Li<sub>2</sub>PdF<sub>6</sub> (P-31m)
functional: r2SCAN
total magnetic moment per formula unit: 0.00 μB

CeSn<sub>3</sub>O<sub>8</sub> (Immm)
functional: HSE06
net magnetic moment: 0.00 μB per formula unit

Eu<sub>2</sub>O<sub>2</sub>(SO<sub>4</sub>) (C2/c)
functional: r2SCAN
magnetic moment: 12.00 μB per formula unit

ZrVB<sub>2</sub> (Amm2)
functional: r2SCAN
magnetic moment: 0.00 μB per formula unit

HfMnPtRh (F-43m)
functional: OFR2
remark: another spin order may be lower
net magnetic moment: 4.56 μB/formula unit

EuSrNF (R3m)
functional: PBEsol
remark: another spin order may be lower
magnetic moment: 6.98 μB per formula unit

SrPdH<sub>2</sub>F (P4/mmm)
functional: r2SCAN
total magnetic moment per formula unit: 0.00 μB

Bi<sub>3</sub>InTe<sub>4</sub> (R-3m)
functional: r2SCAN+rVV10
magnetic moment per formula unit: 0.00 μB

Ca<sub>2</sub>Cr<sub>2</sub>O<sub>5</sub> (Pbam)
functional: r2SCAN+rVV10
remark: not the ground state
magnetic moment: 6.00 μB/formula unit

NaSnSbTe<sub>3</sub> (P3m1)
functional: r2SCAN+rVV10
net moment per formula unit: 0.00 μB

Gd<sub>6</sub>CrSi<sub>2</sub>S<sub>14</sub> (P1)
functional: r2SCAN
net magnetic moment per f.u.: 0.00 μB

CsIrPtSb2 (I-4m2)
functional: r2SCAN+rVV10
magnetic moment: 0.00 μB per formula unit

Cr<sub>3</sub>Co<sub>2</sub>N (P4<sub>1</sub>32)
functional: r2SCAN
total spin moment: 5.13 μB/formula unit

MoCo<sub>2</sub>Al (Fm-3m)
functional: r2SCAN
net moment: 2.98 μB/formula unit

Sr<sub>2</sub>FeAgO<sub>6</sub> (R-3)
functional: PBEsol+SOC
remark: another spin order may be lower
magnetic moment per formula unit: 3.49 μB

LaIn(BO<sub>3</sub>)<sub>2</sub> (R-3c)
functional: r2SCAN
total moment μ<sub>tot</sub>: 0.00 μB per formula unit

MgTa3B8 (P6/mmm)
functional: r2SCAN
total spin moment: 0.00 μB/formula unit

MgCuSn (P-6m2)
functional: r2SCAN+rVV10
total magnetic moment per formula unit: 0.00 μB

AlScSe3 (C2/m)
functional: r2SCAN+rVV10
total magnetic moment: 0.00 μB per formula unit

CuNiAsO<sub>4</sub> (P2<sub>1</sub>/c)
functional: r2SCAN
remark: another spin order may be lower
magnetic moment per formula unit: 2.00 μB

IrAgCoCu (P3m1)
functional: LDA
remark: another spin order may be lower
magnetic moment: 1.74 μB/formula unit

Cr<sub>2</sub>TiTe<sub>4</sub> (C2/m)
functional: vdW-DF2
total moment μ<sub>tot</sub>: 7.75 μB per formula unit

Hf<sub>2</sub>Al<sub>2</sub>C<sub>3</sub>Bi (R-3m)
functional: r2SCAN
magnetic moment per formula unit: 0.00 μB

Sc<sub>5</sub>Se<sub>5</sub>S<sub>3</sub> (P2<sub>1</sub>)
functional: r2SCAN+rVV10
net magnetic moment: 0.00 μB/formula unit